Computed values

Crystal; Space group; Theory; Transverse elastic wave velocity in the polycrystal [km s⁻¹]; Debye temperature from elastic wave velocities [K]
Bi3 Mg2 Sb1 Si2; C2; DFT-r2SCAN; 1.848; 193.0